At the PBEsol level, MgZr$_{2}$Al (I4/mmm, No. 139) shows a ΔH$_{f}$ of -0.19 eV/atom. According to r²SCAN, La$_{2}$Au$_{6}$Ga$_{3}$ (R-3c, No. 167) has a ΔH$_{f}$ of -0.68 eV/atom. According to r2SCAN+rVV10, orthorhombic CsZnPuTe₃ (Cmcm, no. 63) has a ΔH$_{f}$ of -1.18 eV/atom. At the r²SCAN level, Li$_{6}$Mg$_{6}$In$_{6}$Te$_{17}$Se (P1, No. 1) shows a ΔH$_{f}$ of -0.87 eV/atom. At the PET-OMat-S (machine-learned potential) level, In$_{3}$S$_{4}$ (C2/m, No. 12) shows a ΔH$_{f}$ of -0.52 eV/atom. According to r²SCAN, Cu$_{5}$Ge (R32, No. 155) has a ΔH$_{f}$ of 0.01 eV/atom. According to HSE06, CaLaAlSiN$_{4}$ (Pca2$_{1}$, No. 29) has a ΔH$_{f}$ of -1.29 eV/atom. At the r2SCAN+rVV10 level, Cs$_{4}$In$_{2}$S$_{5}$ (P-1, No. 2) shows a ΔH$_{f}$ of -1.28 eV/atom. At the r²SCAN level, Al$_{2}$MoO$_{6}$ (P4$_{2}$/mnm, No. 136) shows a ΔH$_{f}$ of -2.71 eV/atom. At the HSE06 level, Sn$_{6}$S$_{5}$Se (C2/m, No. 12) shows a ΔH$_{f}$ of -0.35 eV/atom. According to r²SCAN, Zr$_{5}$Fe (C2/m, No. 12) has a ΔH$_{f}$ of 0.04 eV/atom. At the r²SCAN level, BeCu$_{2}$ZrS$_{4}$ (Ama2, No. 40) shows a ΔH$_{f}$ of -1.04 eV/atom. At the LDA level, Al3InS4F4 (P3m1) shows a ΔH$_{f}$ of -1.98 eV/atom. At the r2SCAN+U level, CaUO$_{3}$ (Pmma, No. 51) shows a ΔH$_{f}$ of -3.45 eV/atom. At the TM level, FrKGaAgCl$_{6}$ (F-43m, No. 216) shows a ΔH$_{f}$ of -1.45 eV/atom. At the r2SCAN+rVV10 level, Nb2SeS2 (C2221) shows a ΔH$_{f}$ of -1.25 eV/atom.